First-principles data

r2SCAN+rVV10 gives P21/m TaS3(10-1) on P42/mnm TaO2(110) a work of separation of 0.72 J/m² and a shortest distance across of 2.36 Å. r2SCAN+rVV10 gives R-3m Sb2Te3(0001) on P-3m1 HfS2(0001), fit 2 a work of separation of 0.268 J/m², a shortest distance across of 3.51 Å and an interface dipole of -0.725 eV.